CaNiGa2(041) surface in Cmcm, no. 63, ISPIN = 1 by DFT (r2SCAN) → E_surf 1.04 J/m^2
LiMg3InO5 in Cmcm by r2SCAN+rVV10 → bulk modulus B0 156 GPa
C20H20AgF6N4Sb in I-4, no. 82 by r2SCAN + spin-orbit coupling → valence-band spin splitting 3 meV, spin splitting of the conduction band 0.00 meV
InSn in Cmmm, no. 65 by DFT (r2SCAN) → hyperbolic bandwidth 0.00 eV, average interband ε₂ between 800 and 2500 nm 37
Ag2ZnSnS3 in Cc, no. 9 by r2SCAN+rVV10 → E_form -0.46 eV atom⁻¹
Cs3RbTc2O8 in C2/m by DFT (r2SCAN) → magnetization M 0.14 μ_B/atom
Li3GaP2 in Ibam by DFT (r2SCAN) → E_hull 78 meV atom⁻¹, atomisation energy per atom 3.06 eV atom⁻¹, ρ_calc 2.56 g/cm^3 [experiment: Li3GaP2 (fluorite type): density = 2.48 g/cm³]
Hf2TiO6 in C2/c, no. 15 by HSEsol → mean atomic volume 10.8 Å3/atom
VSi2C3 in Cm, no. 8 by r2SCAN+rVV10 (remark: doubtful: it includes the strain energy of another functional's geometry) → E_form -0.08 eV atom⁻¹
SrAg4Al6 in P-6m2, no. 187 by DFT (r2SCAN) → unscreened Drude plasma energy 4.56 eV, minimum unscreened plasma energy over polarizations 3.96 eV, lowest plasmon energy 13.22 eV, plasmonic figure of merit −ε′/ε″ at 633 nm 0.60, percentage of solar radiation absorbed by an opaque slab 30 %, visible light transmission (VLT) through a 10 nm film 21 %
Nb5Si3 on Si(001), with segregated F by DFT (r2SCAN) → specific interfacial energy 0.74 J/m^2
Zr2RuIn in P4/mmm, no. 123 by vdW-DF2 (remark: without LO-TO splitting) → highest optical phonon frequency at Γ 185 cm⁻¹
VIr3(111) (Pm-3m) on a SrPd5(0001) (P6/mmm) substrate by r2SCAN+rVV10 → separation work 4.24 J/m^2, shortest nearest-neighbour distance across the interface 2.69 Å, CPD 0.38 eV
Co2FeAl(110) (Fm-3m) on a BP(110) (F-43m) substrate by r2SCAN+rVV10 with HSE06 band edges (remark: this method failed a lab check: a barrier's change between two metals on one substrate) → electron Schottky barrier 1.24 eV, hole Schottky barrier 0.71 eV
NdPt2Zn9 in I41/amd, no. 141 by DFT (r2SCAN) → E_form -0.48 eV atom⁻¹
TiVCu4Al2 in P4/mmm, no. 123 by DFT (r2SCAN) (remark: With all its spins parallel, the crystal lies 42 meV per spin above this order in r2SCAN, which is far more than in the model. So its spins don't follow the model, and none of these values can be relied on) → energy span of the magnon dispersion 206 meV
Hf2TiNiIr2Al3 in Amm2, no. 38 by DFT (r2SCAN) → Vzz at the Ti nucleus 3.73 ×10²¹ V/m², EFG asymmetry parameter η at the Ti site 0.26
VP(10-10) (P63/mmc) on a RbNdSe2(0001) (R-3m) substrate by r2SCAN+rVV10 with HSE06 band edges (remark: this method failed a lab check: a barrier's change between two metals on one substrate; 4f levels left out) → electron Schottky barrier 2.46 eV, hole Schottky barrier 0.05 eV
SrZrO3(100) (Pm-3m) on an Ag2SiS3(001) (P21/c) substrate by r2SCAN+rVV10 → separation work 0.67 J/m^2, shortest nearest-neighbour distance across the interface 2.17 Å, interface dipole Δ -1.53 eV
Y3BiSe in Pnma, no. 62 by r2SCAN+rVV10 → total DOS at the Fermi energy calculated with SOC 0.48 per eV per atom
Lu2CoNi3 in R-3m, no. 166 by DFT (r2SCAN) → mean atomic volume 14.6 Å3/atom
FrZnBi in P-6m2, no. 187 by r2SCAN+rVV10 → volume-normalised absorption cross-section of a small spherical particle in water over 400–700 nm 11 μm²/μm³, volume-normalised absorption cross-section of a small spherical particle in water over 700–1350 nm 2.4 μm²/μm³
Ba3Ca in P-6m2 by DFT (PBEsol) → ρλ figure of merit for c-axis transport 29.38 10⁻¹⁶ Ω m²
ZnCoFe4O8 in F-43m, no. 216, at T = 600 K by r2SCAN+U → median heat-carrier MFP 74 nm, median group velocity of heat-carrying phonons 3.6 km/s, median lifetime of heat-carrying phonons 19 ps
melt-quenched amorphous Ge24Te22Se54 by r2SCAN+rVV10 (remark: a learned potential made the glass; this method failed its lab check; its conductivities tend to be low) → Allen-Feldman thermal conductivity at 100 K 0.121 W/m·K, Allen-Feldman thermal conductivity at 150 K 0.127 W/m·K, Allen-Feldman thermal conductivity at 200 K 0.130 W/m·K, Allen-Feldman thermal conductivity at 250 K 0.131 W/m·K, Allen-Feldman thermal conductivity at 400 K 0.133 W/m·K, Allen-Feldman thermal conductivity at 500 K 0.134 W/m·K
Ag3TlZrS4 in P-43m, -0.5% biaxial strain in the (001) plane by hybrid DFT (HSE06) → ρ_calc 4.966 g/cm^3, mean nearest-neighbour (NN) spacing 2.554 Å, shortest Ag–X distance (X in the first shell) 2.635 Å, maximum first-shell Ag–neighbour separation r_max 2.643 Å, perpendicular strain ε⊥ along the (001) normal 0.398 %
bixbyite Ga2O3 by DFT (r2SCAN) → elastic stiffness C11 367 GPa, elastic stiffness C12 136 GPa, elastic stiffness C44 83.7 GPa
Rb4ScNp3Te8 in R-3m, no. 166 by r2SCAN+rVV10 → avg. Bader vol. (Rb) 29.9 Å³, avg. Bader vol. (Sc) 12.6 Å³, avg. Bader vol. (Np) 24.1 Å³, avg. Bader vol. (Te) 49.6 Å³
InAlSn in F-43m, no. 216 by DFT (r2SCAN) → interband contribution to ε2 at 0.5 eV 384, interband contribution to ε2 at 0.75 eV 123, interband contribution to ε2 at 1 eV 58, interband contribution to ε2 at 1.25 eV 34, interband contribution to ε2 at 1.5 eV 28, interband contribution to ε2 at 2 eV 11
CoGa2O4 in Fd-3m, start: r²SCAN by spin-polarised G₀W₀@r2SCAN (with r2SCAN+U's spin-orbit coupling added) → spin–orbit-corrected G₀W₀(r²SCAN) bandgap 3.05 eV, energy separation between spin-up and spin-down conduction band minima from single-shot GW on r2SCAN with SOC 0.00 eV, position of the lowest empty d state relative to the CBM from r²SCAN-based G₀W₀ with spin-orbit coupling 1.42 eV
In6WO12 in R-3, no. 148 by r2SCAN + spin-orbit coupling → valence-band spin splitting 0.00 meV, valence-band spin-splitting coefficient α 0.00 eV Å, spin splitting of the conduction band 0.00 meV, spin-splitting strength α in the conduction band 0.00 eV Å
MoO(SO4) in P-1 by r2SCAN+U → phonon free energy at 50 K 92 meV atom⁻¹, phonon free energy at 100 K 90 meV atom⁻¹, phonon free energy at 200 K 82 meV atom⁻¹, phonon free energy at 298 K 68 meV atom⁻¹, phonon free energy at 600 K -6 meV atom⁻¹, phonon free energy at 1000 K -156 meV atom⁻¹